Computed values

formula  symmetry  method  remark  κ_L,max/κ_L,min at 300 K from the r²SCAN+U phonon BTE  smallest principal value of the lattice thermal conductivity tensor at 300 K from the Boltzmann transport equation with r²SCAN+U [W/(m·K)]  mean phonon thermal conductivity κ_ph at 300 K calculated using r2SCAN with a Hubbard U correction [W/(m·K)]
MnZrO3  No. 161  Boltzmann equation in r2SCAN+U  without scattering by spins  1.10  6.93  7.20
AlMoO3  No. 11  Boltzmann equation in r2SCAN+U  without scattering by spins  2.67  16.61  29.2